{"compound": "KSi2P3", "space_group": "C2/c", "method": "GGA-PBE", "theoretical smallest direct gap [eV]": 1.13}
{"compound": "Hf3SnO8", "space_group": "P2", "method": "GW (G0W0 from r²SCAN)", "theoretical smallest direct gap [eV]": 6.19, "QP renormalization factor Z_VBM": 0.77, "QP renormalization factor Z_CBM": 0.83, "theoretical E_g (with SOC) [eV]": 6.05, "theoretical direct band gap with SOC [eV]": 6.18}
{"compound": "CaLaAuSe3", "space_group": "P2_1/m", "method": "HSE06", "theoretical smallest direct gap [eV]": 0.56, "theoretical E_g (with SOC) [eV]": 0.52, "theoretical direct band gap with SOC [eV]": 0.52}
{"compound": "Na2Y4SnSe2S6", "space_group": "C2/m", "method": "HSE06", "theoretical smallest direct gap [eV]": 2.64, "theoretical E_g (with SOC) [eV]": 2.21}
{"compound": "Ba2(C3O3N3)(OCN)", "space_group": "P-1", "method": "HSE06", "theoretical smallest direct gap [eV]": 5.77, "theoretical E_g (with SOC) [eV]": 5.74}
{"compound": "C15H7NO3", "space_group": "P21", "method": "HSE06", "theoretical smallest direct gap [eV]": 2.12, "theoretical E_g (with SOC) [eV]": 2.11}
{"compound": "AgPd(IO3)3", "space_group": "P-1", "system": "on the r2SCAN structure", "method": "mTASK", "theoretical smallest direct gap [eV]": 2.27}
{"compound": "InMoO4F", "space_group": "C2/m", "method": "HSE06", "theoretical smallest direct gap [eV]": 5.57, "theoretical E_g (with SOC) [eV]": 5.47}
{"compound": "Ag3TaSe2S2", "space_group": "Cmm2", "method": "r²SCAN+rVV10", "theoretical smallest direct gap [eV]": 2.39, "theoretical E_g (with SOC) [eV]": 1.87}
{"compound": "Ag3PSe4", "space_group": "Pmn2_1", "method": "GW (G0W0 from r²SCAN)", "theoretical smallest direct gap [eV]": 1.61, "QP renormalization factor Z_VBM": 0.76, "QP renormalization factor Z_CBM": 0.78, "theoretical E_g (with SOC) [eV]": 1.44, "theoretical direct band gap with SOC [eV]": 1.61}
{"compound": "Ca4Bi2O9", "space_group": "P-3c1", "method": "r²SCAN", "theoretical smallest direct gap [eV]": 2.17}
{"compound": "K3Os(SO2)(CN)4·H2O", "space_group": "P-1", "method": "r²SCAN+rVV10", "theoretical smallest direct gap [eV]": 2.64, "theoretical E_g (with SOC) [eV]": 2.57}